Simulation summary

With r2SCAN, we obtain for Sc3Ru4Al (Pmmm) an ε″ (interband, 3 eV) of 14 and an ε″ (interband, 5 eV) of 13.